Computed values

1. ZnGa₅Al (P4/mmm, tetragonal): r2SCAN electrons per atom (filled shells, Al 3p) 1.8, band centre from the Fermi level (filled shells, Al 3p) -5.05 eV
2. NaIn2BiI6 (R3), neutral I vacancy (site 1 of 2), 30-atom cell, from the pure elements: HSE06 formation energy 1.84 eV